{"formula": "BiY₃O₇", "sg": "P-1, No. 2", "case": "v_O, 2i, frac. coords. 0.45 0.36 0.66, atomic μ fixed by the host's decomposition phases", "xc": "r2SCAN with HSE06 band edges", "remark": "further charges may be stable", "formation energy with Fermi level at valence band top (charge +2) [eV]": -2.41, "formation energy with Fermi level at valence band top (charge +1) [eV]": -0.37, "formation energy with Fermi level at valence band top (charge 0) [eV]": 1.34}